DFT-r2SCAN gives Mg6Ag5Zn (P2/m) an absorptive part of the interband relative permittivity at 0.5 eV of 47, an absorptive part of the interband relative permittivity at 0.75 eV of 29, an absorptive part of the interband relative permittivity at 1 eV of 16, an absorptive part of the interband relative permittivity at 1.25 eV of 16, an absorptive part of the interband relative permittivity at 1.5 eV of 21 and an absorptive part of the interband relative permittivity at 2 eV of 21.
DFT-r2SCAN predicts that Zr3Ir2Cu (Cmmm) has an absorptive part of the interband relative permittivity at 3 eV of 8.7 and an absorptive part of the interband relative permittivity at 5 eV of 14.
DFT-r2SCAN gives CaLaPt2As2 (P-3m1) an absorptive part of the interband relative permittivity at 0.5 eV of 9.4, an absorptive part of the interband relative permittivity at 0.75 eV of 17, an absorptive part of the interband relative permittivity at 1 eV of 28, an absorptive part of the interband relative permittivity at 1.25 eV of 23, an absorptive part of the interband relative permittivity at 1.5 eV of 16 and an absorptive part of the interband relative permittivity at 2 eV of 8.3.
DFT-r2SCAN gives Hf5Ga3 (P6_3/mcm) an absorptive part of the interband relative permittivity at 3 eV of 9.9 and an absorptive part of the interband relative permittivity at 5 eV of 7.1.
DFT-r2SCAN gives SrMg9Ga2 (I4_1/amd) an absorptive part of the interband relative permittivity at 3 eV of 6.8 and an absorptive part of the interband relative permittivity at 5 eV of 1.6.
DFT-r2SCAN predicts that ZrTiSbAs (P63mc) has an absorptive part of the interband relative permittivity at 0.5 eV of 53, an absorptive part of the interband relative permittivity at 0.75 eV of 40, an absorptive part of the interband relative permittivity at 1 eV of 33, an absorptive part of the interband relative permittivity at 1.25 eV of 25, an absorptive part of the interband relative permittivity at 1.5 eV of 22 and an absorptive part of the interband relative permittivity at 2 eV of 18.
DFT-r2SCAN gives NiPd2Ag (P4/mmm) an absorptive part of the interband relative permittivity at 3 eV of 9.7 and an absorptive part of the interband relative permittivity at 5 eV of 4.6.
DFT-r2SCAN predicts that SrNiGa (P4/nmm) has an absorptive part of the interband relative permittivity at 0.5 eV of 41, an absorptive part of the interband relative permittivity at 0.75 eV of 27, an absorptive part of the interband relative permittivity at 1 eV of 38, an absorptive part of the interband relative permittivity at 1.25 eV of 18, an absorptive part of the interband relative permittivity at 1.5 eV of 14 and an absorptive part of the interband relative permittivity at 2 eV of 10.
DFT-r2SCAN gives Ag3Au7Sn2 (P2/m) an absorptive part of the interband relative permittivity at 0.5 eV of 128, an absorptive part of the interband relative permittivity at 0.75 eV of 63, an absorptive part of the interband relative permittivity at 1 eV of 34, an absorptive part of the interband relative permittivity at 1.25 eV of 21, an absorptive part of the interband relative permittivity at 1.5 eV of 14 and an absorptive part of the interband relative permittivity at 2 eV of 8.2.
DFT-r2SCAN gives YMg4Rh (Pmma) an absorptive part of the interband relative permittivity at 3 eV of 9.8 and an absorptive part of the interband relative permittivity at 5 eV of 4.0.
DFT-r2SCAN gives Ni2Pt2Cu (Immm) an absorptive part of the interband relative permittivity at 3 eV of 12 and an absorptive part of the interband relative permittivity at 5 eV of 4.9.
r2SCAN+rVV10 gives Ca2SnSb4 (P-4m2) an absorptive part of the interband relative permittivity at 0.5 eV of 15, an absorptive part of the interband relative permittivity at 0.75 eV of 9.2, an absorptive part of the interband relative permittivity at 1 eV of 12, an absorptive part of the interband relative permittivity at 1.25 eV of 15, an absorptive part of the interband relative permittivity at 1.5 eV of 14 and an absorptive part of the interband relative permittivity at 2 eV of 9.8.